Computed values

crystal	symmetry	method	remark	result
KTeO3F	P21/c	r2SCAN+rVV10	-	unit cell volume (Z = 4) 408.5 Å³; volume per atom 17.02 Å³
As2 Ce2 Gd1	R-3m, rhombohedral	r2SCAN	-	volume of the unit cell (hexagonal axes, 15 atoms) 445.7 Å³; volume per atom 29.71 Å³
MgHfRh2	P4/mmm	r2SCAN	-	unit cell volume (4 atoms) 64.16 Å³
BaCuF4	Cmc21	r2SCAN+rVV10	-	volume of the unit cell 337.2 Å³; number of atoms in the cell 24
AgRh2Se4	Fd-3m	r2SCAN+rVV10	-	unit cell volume (56 atoms) 1168 Å³
Mo1 Se2 Te6 W3	P3m1, trigonal	r2SCAN+rVV10	-	volume of the conventional unit cell 293.2 Å³; number of atoms in the cell 12
In1 S3 Sc1	P21/m, monoclinic	HSE06+D3	-	volume of the conventional unit cell (Z = 2) 247.2 Å³
Ir5CoAl6	Cmmm	PBE	-	volume of the unit cell (24 atoms) 322.2 Å³; volume per atom 13.43 Å³
D022 TaAl3	-	LDA	-	volume of the unit cell 121.9 Å³; number of atoms in the cell 8
B2 Co1 O6 Sc1	R32, rhombohedral	r2SCAN+rVV10	-	cell volume (hexagonal axes, 60 atoms) 529.2 Å³; volume per atom 8.820 Å³
CsTbCdSe3	Cmcm	HSEsol	-	volume of the conventional unit cell (Z = 4) 742.3 Å³; volume per atom 30.93 Å³
PtCu6Al7	P2/m	MACE-MPA-0 (machine-learned potential)	doubtful: it relaxed to a cell whose proportions differ from the given one's by over 8%	conventional cell volume 189.6 Å³; number of atoms in the cell 14